r2SCAN+rVV10 predicts that a P3121 Te (10-10)/P4/nmm AcOBr (001) stack has a work per unit area to separate the interface into two free surfaces of 0.23 J/m^2, a minimum interfacial distance of 3.57 angstrom and an interface dipole potential step ΔV of -0.10 eV. r2SCAN+rVV10 predicts that P63/mmc Dy(10-10) on P4/nmm LaCuOS(001) (remark: this method failed a lab check: work of separation) has a work per unit area to separate the interface into two free surfaces of 2.80 J/m^2. r2SCAN+rVV10 predicts that Pnma GdAlO3(001) on C2/m SrBi2O4(100) has a work per unit area to separate the interface into two free surfaces of 0.595 J/m^2, a minimum interfacial distance of 2.34 angstrom and an interface dipole potential step ΔV of 1.24 eV. r2SCAN+rVV10 gives Fd-3m ZrW2(111) on I-42m V3S(101) a work per unit area to separate the interface into two free surfaces of 4.96 J/m^2, a minimum interfacial distance of 2.35 angstrom and a ΔΦ (ZrW2 relative to V3S) of 0.96 eV. r2SCAN+rVV10 gives P-62m Pd2Ge(11-21) on P63/mmc Hf(10-11) a work per unit area to separate the interface into two free surfaces of 3.96 J/m^2, a minimum interfacial distance of 2.67 angstrom and a ΔΦ (Pd2Ge relative to Hf) of 0.94 eV. r2SCAN+rVV10 gives I4/m Ba2CaWO6(112) on F-43m AlSb(110) a work per unit area to separate the interface into two free surfaces of 1.14 J/m^2, a minimum interfacial distance of 1.75 angstrom and an interface dipole potential step ΔV of -1.20 eV. r2SCAN+rVV10 gives I-42d AgInS2(101) on I-42d CuInSe2(101) a work per unit area to separate the interface into two free surfaces of 1.23 J/m^2, a minimum interfacial distance of 2.28 angstrom and an interface dipole potential step ΔV of 0.237 eV. r2SCAN+rVV10 predicts that a P4/nmm BiOF (001)/P4/mmm Ca3BN3 (110) stack has a work per unit area to separate the interface into two free surfaces of 0.890 J/m^2, a minimum interfacial distance of 2.22 angstrom and an interface dipole potential step ΔV of 1.26 eV. r2SCAN+rVV10 predicts that a P63/mmc CaIn2P2 (0001)/I4/mmm Li2CN2 (101) stack has a work per unit area to separate the interface into two free surfaces of 0.62 J/m^2, a minimum interfacial distance of 2.30 angstrom and an interface dipole potential step ΔV of 2.25 eV. r2SCAN+rVV10 predicts that a Fm-3m ThN (100)/Pnma Ni2Si (100) stack has a work per unit area to separate the interface into two free surfaces of 3.50 J/m^2, a minimum interfacial distance of 1.99 angstrom and a ΔΦ (ThN relative to Ni2Si) of -2.02 eV. r2SCAN+rVV10 predicts that a film of Ir (001) on Sr-terminated SrSnO3 (010) (remark: this method failed a lab check: a work of adhesion's change between two substrates) has a reversible work per unit area to separate the interface into two free surfaces of 1.15 J/m^2, a work of adhesion (capped at twice the metal surface energy) of 1.15 J/m^2 and a Young contact angle θ_Y of 132 deg. r2SCAN+rVV10 gives Pm-3m ScF3(110) on I41/amd TiO2(112) a work per unit area to separate the interface into two free surfaces of 1.44 J/m^2, a minimum interfacial distance of 1.95 angstrom and an interface dipole potential step ΔV of 0.890 eV.